{"compound": "Ca2GdO3", "space_group": "P-3m1", "method": "r2SCAN+rVV10", "magnetic moment [μB per formula unit]": 0.00}
{"compound": "SrOsFeO6", "space_group": "P-31m, trigonal", "method": "DFT-PBEsol", "remark": "not the ground state", "net magnetic moment [μB/formula unit]": 2.74}
{"compound": "Ti2Pt9Sn", "space_group": "P4/mmm, tetragonal", "method": "DFT-PBEsol", "magnetic moment per formula unit [μB]": 0.00}
{"compound": "LiMgPt", "space_group": "F-43m, cubic", "method": "DFT-r2SCAN", "magnetic moment [μB per formula unit]": 0.00}
{"compound": "KBO2", "space_group": "R-3c", "method": "r2SCAN+rVV10", "M_tot per f.u. [Bohr magnetons]": 0.00}
{"compound": "BaCa2(AsO4)2", "space_group": "R-3, rhombohedral", "method": "r2SCAN+rVV10", "total spin moment per formula unit [μB]": 0.00}
{"compound": "SrAg2MnV2O8", "space_group": "C2/c", "method": "r2SCAN+U", "remark": "the magnetic order is undecided", "total magnetization [μB per formula unit]": 5.00}
{"compound": "YCu3Al4O12", "space_group": "Ia-3", "method": "DFT-r2SCAN", "remark": "the magnetic order is undecided", "magnetic moment per formula unit [μB]": 6.0}
{"compound": "MgCdSe2", "space_group": "Pna21", "method": "DFT-HSE06", "magnetic moment [μB/formula unit]": 0.00}
{"compound": "Na2Ba(O2)2", "space_group": "C2/m, monoclinic", "method": "DFT-r2SCAN", "magnetic moment per formula unit [μB]": 0.00}
{"compound": "Sc2GaTiO5", "space_group": "P63/mmc, hexagonal", "method": "r2SCAN+U", "remark": "the magnetic order is undecided", "total spin moment [μB/formula unit]": 0.7}
{"compound": "HfTi2WO8", "space_group": "Imm2", "method": "DFT-PBEsol", "remark": "another spin order may be lower", "total spin moment [μB/formula unit]": 1.50}
{"compound": "orthorhombic dinickel germanide", "method": "DFT-r2SCAN", "total magnetization [μB per formula unit]": 0.00}
{"compound": "Zr3C2O2", "space_group": "R-3m, rhombohedral", "method": "DFT-r2SCAN", "total magnetization [μB per formula unit]": 0.00}
{"compound": "TiWB2", "space_group": "Pmc21, orthorhombic", "method": "DFT-r2SCAN", "magnetic moment [μB per formula unit]": 0.00}
{"compound": "Re2B", "space_group": "C2/m", "method": "DFT-r2SCAN", "magnetic moment [μB per formula unit]": 0.00}
{"compound": "RbCrSnS4", "space_group": "Pm", "method": "r2SCAN+rVV10", "magnetic moment [μB/formula unit]": 0.00}
{"compound": "K4Pt3O8", "space_group": "R-3m, rhombohedral", "method": "DFT-r2SCAN", "M_tot per f.u. [Bohr magnetons]": 0.00}
{"compound": "Nd2CoO4", "space_group": "Fmmm, orthorhombic", "method": "DFT-HSE06", "remark": "not the ground state", "total magnetization [μB per formula unit]": 0.00}
{"compound": "Pd2SeS", "space_group": "C2/c, monoclinic", "method": "r2SCAN+rVV10", "magnetic moment [μB/formula unit]": 0.00}
{"compound": "CsMgMnSbO6", "space_group": "P-1, triclinic", "method": "DFT-PBEsol", "net moment [μB/formula unit]": 0.00}
{"compound": "L10 PdMn", "space_group": "P4/mmm", "method": "DFT-PBE", "remark": "not the ground state", "total magnetic moment [μB/formula unit]": 4.44}
{"compound": "Zn2Cr3SbO8", "space_group": "C2/m, monoclinic", "method": "DFT-r2SCAN", "remark": "another spin order may be lower", "M_tot per f.u. [Bohr magnetons]": 3.00}
{"compound": "La3TiAl2O9", "space_group": "P4/mmm, tetragonal", "method": "DFT-PBE", "remark": "another spin order may be lower", "magnetic moment [μB/formula unit]": 0.72}